r²SCAN+rVV10 run on P42/nmc ZrO2(100) on I-42d CaGeN2(001), fit 2 finished: work of separation = 1.96 J/m², shortest distance across = 1.85 Å, interface dipole = 0.796 eV
r²SCAN+rVV10 run on F-43m BAs(110) on P3221 SiO2(01-11) finished: work of separation = 0.820 J/m², shortest distance across = 1.37 Å, interface dipole = -0.0449 eV
r²SCAN+rVV10 run on ZnSiAs2 (110) covered by GaSe (0001) [P63/mmc] finished: work of separation = 0.205 J/m², shortest distance across = 3.58 Å, interface dipole = -0.0453 eV
r²SCAN+rVV10 run on Pm-3m PrHg(111) on P63/mmc Ti2AlC(0001) finished: work of separation = 2.76 J/m², shortest distance across = 2.89 Å, contact potential = -0.99 eV
r²SCAN+rVV10 run on SiC2N4 (110) covered by ScPt (110) (remark: this method failed a lab check: work of separation) finished: work of separation = 0.793 J/m²
r²SCAN+rVV10 run on P63/mmc MoS2(0001) on R-3 ZnPtF6(01-12) finished: work of separation = 0.220 J/m², shortest distance across = 2.85 Å, interface dipole = -0.922 eV
r²SCAN+rVV10 run on Sb2AsS2 (20-1) covered by BeTe (110) finished: work of separation = 0.265 J/m², shortest distance across = 3.48 Å, interface dipole = -0.305 eV
r²SCAN+rVV10 run on TlI (010) covered by Cu2ZnSiTe4 (110) finished: work of separation = 0.344 J/m², shortest distance across = 2.51 Å, interface dipole = 0.889 eV
r²SCAN+rVV10 run on CaO (100) covered by ScAlN2 (010) [wurtzite (10-10)] finished: work of separation = 1.40 J/m², shortest distance across = 2.16 Å, interface dipole = 0.83 eV
r²SCAN+rVV10 run on InGaSb2 (100) [zincblende (110)] covered by LuNiSb (110) finished: work of separation = 1.89 J/m², shortest distance across = 2.61 Å, interface dipole = -0.34 eV
r²SCAN+rVV10 run on rhombohedral Al2O3 (0001) covered by NiCl2 (0001) finished: work of separation = 0.342 J/m², shortest distance across = 2.61 Å, interface dipole = -0.494 eV
r²SCAN+rVV10 run on ZnSe (100) covered by Cu (100) (remark: this method failed a lab check: work of separation) finished: work of separation = 1.63 J/m²
r²SCAN+rVV10 run on Cu3Al (100) covered by WSi2 (110) finished: work of separation = 3.54 J/m², shortest distance across = 2.50 Å, contact potential = -0.650 eV
r²SCAN+rVV10 run on Zr-ended CaZrO3 (010) with a Cu (001) overlayer (remark: this method failed a lab check: a work of adhesion's change between two substrates) finished: work of separation = 1.33 J/m², work of adhesion (at most twice the metal's surface energy) = 1.33 J/m², contact angle = 110 degrees
r²SCAN+rVV10 run on KBr (110) covered by Mg2Sn (110), lattice match 2 finished: work of separation = 0.566 J/m², shortest distance across = 2.92 Å, interface dipole = 2.07 eV
r²SCAN+rVV10 run on Cu3VS4 (110) covered by InGaSb2 (100) [zincblende (110)] finished: work of separation = 0.74 J/m², shortest distance across = 2.53 Å, interface dipole = 0.15 eV
r²SCAN+rVV10 run on SnWO4 (010) covered by BaAg5 (11-21) (remark: this method failed a lab check: work of separation) finished: work of separation = 1.20 J/m²
r²SCAN+rVV10 run on cubic GaN (100) covered by Bi12SiO20 (100) finished: work of separation = 2.86 J/m², shortest distance across = 1.84 Å, interface dipole = -3.77 eV
r²SCAN+rVV10 run on TlInSe2 (100) covered by SnTe (111) finished: work of separation = 0.283 J/m², shortest distance across = 3.09 Å, interface dipole = -0.399 eV
r²SCAN+rVV10 run on R-3m NaHoS2(0001) on Fm-3m CeO2(111) finished: work of separation = 0.544 J/m², shortest distance across = 2.62 Å, interface dipole = -1.61 eV
r²SCAN+rVV10 run on I4/mmm Sr4As2O(101) on I4/mmm Sr4P2O(101), fit 3 finished: work of separation = 1.55 J/m², shortest distance across = 2.40 Å, interface dipole = 0.319 eV
r²SCAN+rVV10 run on P63/mmc Re(10-11) on F-43m GaP(110) (remark: this method failed a lab check: work of separation) finished: work of separation = 3.56 J/m²
r²SCAN+rVV10 run on GaAs (100) covered by BaWO4 (001) finished: work of separation = 0.764 J/m², shortest distance across = 2.12 Å, interface dipole = -1.40 eV
r²SCAN+rVV10 run on In(101) on ZnTiO3(0001) (ilmenite structure) (remark: this method failed a lab check: a work of adhesion's change between two substrates) finished: work of separation = 0.83 J/m², work of adhesion (at most twice the metal's surface energy) = 0.83 J/m², contact angle = 52 degrees